CaNiAsN in P4/nmm, No. 129 by r²SCAN → cell volume V (8 atoms) 118.0 Å³
PbCd3Se3S in Cm, No. 8 by r²SCAN → conventional cell volume 482.0 Å³, number of atoms in the cell 16